[DFT (r2SCAN)] La3EuO4Cl4 (Pmm2, #25): magnetic moment on the europium atom = 5.98 Bohr magnetons
[r2SCAN + spin-orbit coupling] HfZr2Ni4Sb4 (I-42m, #121) (remark: The undoped crystal's own electrons and holes change the coefficient by 10 μV/K or more up to 10¹⁸ per cm³ at 600 K and up to 10¹⁹ at 900 K, and the second set's often at heavier doping and lower temperature too. Those values, of which some even have their sign reversed, hang on the gap, and on giving electrons and holes the same relaxation time. HSE06 gives these bands a gap of 0.82 eV): 600 K thermoelectric power (TEP) without doping = -93 μV/K, 900 K thermoelectric power (TEP) without doping = -150 μV/K
[DFT (r2SCAN)] ZrTiMn2 (P4/mmm): average Bader charge of Zr = 0.95 e, average Bader charge of Ti = 0.96 e, average Bader charge of Mn = -0.95 e
[r2SCAN shifted to the HSE06 gap] Ti2RuPdSb2 (I-42d, #122): refractive index perpendicular to the c axis at 589 nm = 5.73, refractive index at 589 nm for light polarized along c = 6.11
[r2SCAN+rVV10] C16H22STi (P-1, #2): energy above the ground-state hull = 161 meV per atom, cohesive energy = 4.67 eV per atom, volumetric mass density = 1.32 g/cm3
[BLYP] Cd6Si2N (Fm-3m, #225), at the lattice parameters of Mg6Si2N: DOS within ~0.2 eV of E_F = 0.284 states/eV per atom
[r2SCAN with HSE06 band edges] GaAlP2 (P-4m2, #115), point defect Ni_Ga, at the defect's most favorable μ limit: defect formation energy at the valence band maximum (q = +2) = 1.98 eV, defect formation energy at the valence band maximum (q = +1) = 1.74 eV, defect formation energy at the valence band maximum (q = 0) = 1.78 eV, defect formation energy at the valence band maximum (q = -1) = 2.74 eV, defect formation energy at the valence band maximum (q = -2) = 4.70 eV, defect formation energy at the valence band maximum (q = -3) = 7.47 eV
[DFT (r2SCAN)] Nb12AuSn3 (Pmmm, #47): Fermi-level density of states = 1.27 per eV per atom
[DFT (r2SCAN)] CaY2S4 (Pnma, #62): average on-site force constant of Ca = 66 N/m, average on-site force constant of Y = 139 N/m, average on-site force constant of S = 104 N/m
[r2SCAN+rVV10] SrCa2Bi2 (P-3m1, #164): average Bader charge of Sr = 1.42 e, average Bader charge of Ca = 1.37 e, average Bader charge of Bi = -2.08 e
[r2SCAN with HSE06 band edges] Y(CN2)F (P21/m, #11), point defect N_F: 0–0 transition energy for hole capture starting from charge state -1 = 2.42 eV
[r2SCAN+D3(BJ)] Ta3VPt4 (Fmm2, #42): atomic volume = 15.6 A^3/atom